DFT results

BaPb2IF5 (P4/nmm) by r²SCAN shifted to the HSE06 gap+SOC -> onset of direct absorption at 1 per μm 3.57 eV, calculated onset above band gap 0.16 eV, onset of direct absorption at 10 per μm 3.95 eV, direct absorption at 589 nm 0.00 per μm, efficiency of an ideal solar cell 0.5 μm thick by direct absorption 0.9 %